Computed values

orthorhombic PtNb6C4 in #63 / DFT-r2SCAN / mean Bader charge (Nb) 1.56 e / mean Bader charge (Pt) -1.85 e / mean Bader charge (C) -1.88 e
RbSbS2 in P-1 / r2SCAN+rVV10 / mean Bader charge (Rb) 0.82 e / mean Bader charge (Sb) 1.17 e / mean Bader charge (S) -0.99 e
FeNiAs in Pm / DFT-r2SCAN / mean Bader charge (Fe) 0.67 e / mean Bader charge (Ni) -0.04 e / mean Bader charge (As) -0.63 e
orthorhombic Rh2VTi in #38 / DFT-r2SCAN / mean Bader charge (Ti) 1.42 e / mean Bader charge (V) 1.06 e / mean Bader charge (Rh) -1.24 e
Cu2Ti3W(PO4)6 in P1 / r2SCAN+U / mean Bader charge (Cu) 0.79 e / mean Bader charge (Ti) 2.51 e / mean Bader charge (W) 2.69 e / mean Bader charge (P) 3.91 e / mean Bader charge (O) -1.47 e
orthorhombic Cu4YLa in #71 / DFT-r2SCAN / mean Bader charge (La) 1.41 e / mean Bader charge (Y) 1.69 e / mean Bader charge (Cu) -0.77 e
MgAu2Zn in I-4m2 / DFT-r2SCAN / mean Bader charge (Mg) 1.63 e / mean Bader charge (Au) -0.98 e / mean Bader charge (Zn) 0.33 e
monoclinic Au5Sr12N2 in #12 / DFT-r2SCAN / mean Bader charge (Sr) 1.23 e / mean Bader charge (Au) -2.14 e / mean Bader charge (N) -2.06 e